Computed values

LuNiSn (space group Pnma)
functional: r²SCAN
net moment: 0.00 μB/atom

Ti2FeCo3 (space group P-3m1)
functional: r²SCAN
net moment: 1.10 μB/atom

Mn3Po2Te (space group Pmmn)
functional: r²SCAN+rVV10
net moment: 0.00 μB/atom

Y2CoCuO6 (space group R-3)
functional: GGA-PBEsol
net moment: 0.20 μB/atom

NbMnGe (space group P-62m)
functional: r²SCAN
net moment: 0.00 μB/atom

Y3AsS2 (space group P-3m1)
functional: r²SCAN
net moment: 0.00 μB/atom

PrCoSi (space group P4/nmm)
functional: r²SCAN
remark: 4f moments left out
net moment: 0.00 μB/atom

Ag2CdIn2Sn (space group R3m)
functional: r²SCAN+rVV10
net moment: 0.00 μB/atom

Fe2Ni9Pd (space group P4/mmm)
functional: r²SCAN
net moment: 1.08 μB/atom

C10H22MnN4O16P4 (space group P-1), at 7.5 GPa
functional: HSE
net moment: 0.09 μB/atom

PdNiF6 (space group R-3)
functional: r²SCAN+rVV10
net moment: 0.25 μB/atom
observed: saturation moment per atom = 0.177 μB (LiSbF6 type, 4.2 K, magnetization vs 1/H)

Rb2WBr2Cl4 (space group I4/mmm)
functional: r²SCAN+U+rVV10
net moment: 0.00 μB/atom

Ce3Pb4Sn3 (space group Cmmm)
functional: r²SCAN
net moment: 0.12 μB/atom

Ni2In-type MnCoGe, ε_[11-20] = +3%, uniaxial
functional: PBEsol+SOC
net moment: 1.09 μB/atom
observed: unstrained MnCoGe (Ni2In type, P63/mmc): saturation moment per atom = 0.92 μB (approximate)

huntite-type gadolinium ferroborate
functional: r²SCAN
remark: in its own antiferromagnetic order
net moment: 0.00 μB/atom

CoPd5 (space group R32)
functional: PBEsol+SOC
net moment: 0.63 μB/atom

Pu2O2(CN2) (space group P-3m1)
functional: r²SCAN
net moment: 0.00 μB/atom

Nb4Sn3 (space group I4/mmm)
functional: r²SCAN
net moment: 0.00 μB/atom

Cd3Be2O5 (space group Cmcm)
functional: r²SCAN
net moment: 0.00 μB/atom

bismuth orthoborate (space group R-3c)
functional: r²SCAN
net moment: 0.00 μB/atom

IrPdGe (space group Pnma)
functional: r²SCAN
net moment: 0.00 μB/atom

GeTeSe (space group I4_1/acd)
functional: r²SCAN+rVV10
net moment: 0.00 μB/atom

Hf3VO8 (space group Pm)
functional: GGA-PBEsol
net moment: 0.08 μB/atom

NiAs-type NiTe (space group P63/mmc)
functional: r²SCAN
remark: the magnetic order is undecided
net moment: 0.00 μB/atom

Mn4RhSiB2 (space group I4/mcm)
functional: r²SCAN
net moment: 0.00 μB/atom

CoSi31B16P16 (space group C2)
functional: r²SCANh
remark: the magnetic order is undecided
net moment: 0.02 μB/atom

HgIn2SnP4 (space group I-42m)
functional: r²SCAN+rVV10
net moment: 0.00 μB/atom

Tl2Cu4Co2S5 (space group I4/mmm)
functional: r²SCAN
net moment: 0.00 μB/atom

Cu2ZnSnTe3S (space group Cm)
functional: r²SCAN+rVV10
net moment: 0.00 μB/atom

LaMnGa4 (space group Pmma)
functional: r²SCAN
net moment: 0.00 μB/atom

SrIrFeGe2 (space group I-4m2)
functional: DFT-LDA
net moment: 0.18 μB/atom

MnFe2Ga (space group P4/mmm)
functional: DFT-LDA
net moment: 1.36 μB/atom